DFT results

Al2Ga4Mg3 [C2/m, monoclinic]; DFT-r2SCAN; E_hull: 56 meV per atom; E_coh: 2.70 eV atom⁻¹; density of states at the Fermi energy: 0.27 per eV per atom; γ_bare: 5.76 mJ/(mol K²); theoretical density: 3.87 g/cm³
Fe2SbTi [Fm-3m, cubic]; DFT-r2SCAN; E_hull: 137 meV per atom; E_coh: 4.29 eV atom⁻¹; density of states at the Fermi energy: 0.29 per eV per atom; γ_bare: 2.68 mJ/(mol K²); theoretical density: 8.38 g/cm³; formation energy E_f calculated with spin–orbit coupling (SOC): -0.143 eV atom⁻¹
KTi5Se8 [C2/m]; DFT-r2SCAN; E_hull: 0.0 meV per atom; E_coh: 4.59 eV atom⁻¹; density of states at the Fermi energy: 0.42 per eV per atom; γ_bare: 13.7 mJ/(mol K²); theoretical density: 4.92 g/cm³
glassy HZO (Hf:Zr = 83:17); r2SCAN+rVV10 (remark: a learned potential made the glass); vibrational entropy at 300 K: 2.43 k_B per atom; ZPE: 67.6 meV per atom
Sc3HfN4 [Cmmm]; DFT-r2SCAN; E_hull: 0.0 meV per atom; E_coh: 6.88 eV atom⁻¹; density of states at the Fermi energy: 0.15 per eV per atom; γ_bare: 2.72 mJ/(mol K²); theoretical density: 6.73 g/cm³; formation energy E_f calculated with spin–orbit coupling (SOC): -2.182 eV atom⁻¹
BaFHgSb [P4/nmm, tetragonal]; r2SCAN+rVV10; E_hull: 7 meV per atom; E_coh: 3.58 eV atom⁻¹; density of states at the Fermi energy: 0.14 per eV per atom; γ_bare: 1.32 mJ/(mol K²); theoretical density: 7.87 g/cm³; formation energy E_f calculated with spin–orbit coupling (SOC): -1.933 eV atom⁻¹
ordered Ta0.25Nb0.75 [P2/m, monoclinic]; PBEsol+DMFT; γ: 3.743 mJ/(mol K²)
amorphous As35Sb31Se34; r2SCAN+rVV10 (remark: a learned potential made the glass); vibrational entropy at 300 K: 5.18 k_B per atom; ZPE: 23.6 meV per atom